First-principles data

monoclinic scandium(III) oxide, carbon at the oxygen position, 2a site at (0, 0, 0); r2SCAN with HSE06 band edges (remark: further charges may be stable); ε(-/2-) − E_v: 2.94 eV; E_c − ε(-/2-): 2.29 eV
LaSb3O9 (space group Cmcm), La on Sb's site, site 4a at 0 0 0; HSE06 (remark: further charges may be stable); ε(-/2-) − E_v: 0.92 eV; E_c − ε(-/2-): 2.60 eV